Formula; Space group; Case; Theory; Remark; Result; observed
D022 TiAl3; I4/mmm; -; GGA-PBEsol; -; "mean linear thermal expansivity at room temperature 10.55 ppm/°C; mean Gruneisen parameter ⟨γ⟩ (300 K) 1.494; heat capacity at room temperature under constant pressure 89.88 J/(mol K); entropy at 298.15 K 89.52 J/(mol K)"; linear thermal expansion coefficient = 13.5 10⁻⁶/K, heat capacity = 98.38 J/(mol K) (298 K), standard entropy = 94.56 J/(mol K) (298 K)
LuOCl; P4/nmm; -; PBEsol, harmonic, at constant volume; -; isochoric heat capacity at T = 298 K from harmonic lattice dynamics (DFT-PBEsol) 64.2 J/(mol K); -
PbRh6MgB; F-43m, cubic; -; a learned potential, quasi-harmonic to first order, at constant pressure, on a structure that the potential relaxed and DFT didn't; -; molar heat capacity Cp at room temperature using a machine-learning force field 205.2 J/(mol K); -
FeNiCa2O6; R-3, rhombohedral; -; PBEsol, harmonic, at constant volume; -; isochoric heat capacity at T = 298 K from harmonic lattice dynamics (DFT-PBEsol) 202 J/(mol K); -
bcc elemental potassium (K); -; -; GGA-PBEsol; doubtful; "mean linear thermal expansivity at room temperature 64.96 ppm/°C; mean Gruneisen parameter ⟨γ⟩ (300 K) 1.215; heat capacity at room temperature under constant pressure 27.14 J/(mol K); entropy at 298.15 K 62.08 J/(mol K)"; linear thermal expansion coefficient = 83 10⁻⁶/K (bcc, 293 K), Grüneisen parameter = 1.34 (298 K, from thermal expansion data), heat capacity = 29.16 J/(mol K) (298 K), standard entropy = 64.18 J/(mol K) (298.15 K)
MnLiGeF7; P2, monoclinic; -; a learned potential, harmonic, on a structure that the potential relaxed and DFT didn't; -; "upper-to-lower edge frequency ratio of the lowest phonon band gap (machine-learning potential, 1 if no gap) 1; zero-point vibrational energy (ZPVE) from a machine-learning interatomic potential 59.0 meV per atom; MLIP vibrational entropy S_vib at 298 K 219 J/(mol K)"; -
CsRbPtP2; Cmcm; -; r²SCAN+rVV10, harmonic, at constant volume; -; r2SCAN harmonic phonon heat capacity at 298 K 117.0 J/(mol K); -
AuCu3-type Sn3Y; -; at: R; r²SCAN, harmonic, at constant volume; -; r2SCAN harmonic phonon heat capacity at 298 K 98.0 J/(mol K); -
GeSi7; P3m1; -; PET-OMAD-S (machine-learned potential); -; "lowest zone-centre optic mode frequency (negative when imaginary) 65.81 cm⁻¹; mean linear thermal expansivity at room temperature 2.645 ppm/°C; α⊥c(300 K) 6.189 ppm/°C; linear thermal expansion coefficient parallel to the c axis at room temperature -4.444 ppm/°C; mean Gruneisen parameter ⟨γ⟩ (300 K) 0.396; heat capacity at room temperature under constant pressure 164.32 J/(mol K)"; -
Hg2Pd3S2; R-3m, rhombohedral; -; PET-OMAD, quasi-harmonic to first order, at constant pressure (on a structure that the potential relaxed and DFT didn't); -; molar heat capacity Cp at room temperature using a machine-learning force field 166.6 J/(mol K); -
B2 CoTi; Pm-3m, cubic; double counting: fixed, kelvin: 600; PBEsol+DMFT at 600 K with a fixed double counting; -; "magnetic-ion PDOS normalized to the total DOS at the poorer DMFT gap edge (0 when the gap is absent or determined by a wide band) 0.0 %; electronic heat capacity coefficient by DMFT 10.6 mJ/(mol K²)"; -
Au2AgRbSe2; C2/m, monoclinic; element: Rb; r²SCAN+rVV10, harmonic, at constant volume; -; r2SCAN harmonic phonon heat capacity at 298 K 145.2 J/(mol K); -